Q: What does r²SCAN+rVV10 give for BiScS2 (C2/c)?
A: The nearest neighbours (Sc–S) is 2.55 Å and the nearest neighbours (Bi–S) is 2.77 Å.